crystal	symmetry	method	result
V2KRbCl8	R-3	r2SCAN+U+rVV10	nearest neighbours (V–Cl) 2.23 Å; nearest neighbours (K–Cl) 3.14 Å; nearest neighbours (Rb–Cl) 3.46 Å
Ag3Mg2	Fdd2	r2SCAN meta-GGA	nearest neighbours (Mg–Ag) 2.78 Å